Computed values

Q: What does r2SCAN give for H_i at the SiO2/4H-SiC(0001) interface (1.74×10¹⁴ per cm²) (remark: includes band bending; an idealized interface; this method failed its lab check)?
A: The dopant-induced potential step at the SiO2/SiC interface (positive when SiO2 bands rise relative to SiC) is -0.19 eV.

Q: What does r2SCAN give for D022 VNi3?
A: The % change in a per 1% change in cell volume is 0.34 and the per cent change in c-axis length for a unit-cell volume change of 1 per cent is 0.33.

Q: What does r2SCAN+rVV10 with HSE06 band edges give for a Te monovacancy (V_Te) in MgCdTe2 in #122 (in the growth that favours it most) (remark: further charges may be stable)?
A: The defect formation energy at the valence band maximum (q = +2) is -0.02 eV, the defect formation energy at the valence band maximum (q = +1) is 1.53 eV, the defect formation energy at the valence band maximum (q = 0) is 2.15 eV, the defect formation energy at the valence band maximum (q = -1) is 4.34 eV and the defect formation energy at the valence band maximum (q = -2) is 6.45 eV.

Q: What does r2SCAN give for La2MoO4(SeO3)2 in #2?
A: The average net Bader charge per La atom is 2.30 e, the average net Bader charge per Mo atom is 2.74 e, the average net Bader charge per Se atom is 2.09 e and the average net Bader charge per O atom is -1.15 e.

Task: estimate the HISS result for BaMgAl3 in #119.
Answer: DOS within ~0.2 eV of E_F 0.274 states/eV per atom, modulus of rigidity (Hill average) 39.75 GPa, E_Hill 93.91 GPa, C11 86.52 GPa, C12 28.50 GPa and C13 29.31 GPa

Q: What does r2SCAN+rVV10 give for 1T-CoTe2?
A: The F_vib including zero-point energy at 50 K is 26 meV per atom, the F_vib including zero-point energy at 100 K is 21 meV per atom, the F_vib including zero-point energy at 200 K is -2 meV per atom, the F_vib including zero-point energy at 298 K is -36 meV per atom, the F_vib including zero-point energy at 600 K is -184 meV per atom and the F_vib including zero-point energy at 1000 K is -439 meV per atom.

Q: What does r2SCAN+U give for CaMnRuO6 in #149 (at 600 K)?
A: The phonon frequency below which 50% of the heat is carried for a grain size of 100 nm is 84 1/cm and the phonon frequency below which 90% of the heat is carried for a grain size of 100 nm is 226 1/cm.

Task: estimate the r2SCAN shifted to the HSE06 gap result for Ba8Hf3Sb4O24 in #139.
Answer: direct-transition absorption onset at α = 1 × 10⁴ cm⁻¹ 5.67 eV, computed absorption edge offset above E_g 0.46 eV, direct-transition absorption onset at α = 10 × 10⁴ cm⁻¹ 6.37 eV, 589 nm absorption coefficient due to k-conserving transitions 0.00 per μm and ideal solar cell efficiency for a 0.5 μm thick absorber with direct absorption only 0.0 %

Q: What does r2SCAN give for Si in place of Ga or In at the interface of TiN(001) on In0.5Ga0.5As(001) (1.44×10¹⁴ per cm²) (remark: a nearly equal site gives another shift; the Fermi level reaches a band edge; an idealized interface; this method failed its lab check on Si and Ge)?
A: The electron Schottky barrier height is -0.30 eV and the hole Schottky barrier height is 0.59 eV.

Task: estimate the HSE06 result for YAgSeS in #4.
Answer: computed lowest direct bandgap 1.94 eV and computed band gap with SOC 1.93 eV

Task: estimate the r2SCAN + spin-orbit coupling result for p-type transport in CaIn2 in #194 (remark: The undoped crystal's own electrons and holes change the coefficient by 10 μV/K or more up to 10²⁰ per cm³ at 300 K, up to 10²¹ at 600 K and up to 10²¹ at 900 K, and the second set's often at heavier doping and lower temperature too. Those values, of which some even have their sign reversed, hang on the overlap, and on giving electrons and holes the same relaxation time. r2SCAN can close a real gap. HSE06 gives these bands no gap).
Answer: peak τ-scaled power factor σS²/τ at room temperature 1.3 ×10¹⁰ W/(m K² s), peak τ-scaled power factor σS²/τ at 600 K 3.3 ×10¹⁰ W/(m K² s) and peak τ-scaled power factor σS²/τ at 900 K 4.6 ×10¹⁰ W/(m K² s)

Q: What does r2SCAN with HSE06 band edges give for O vacancy in Cu2SiO3 in Imm2 (site 4d at 0 0.13 0.25, in the growth that favours it most) (remark: further charges may be stable; By its imaginary polar vibration the perfect crystal would distort at 0 K, and these numbers are for the undistorted form)?
A: The defect formation enthalpy with the Fermi energy at midgap is 1.82 eV.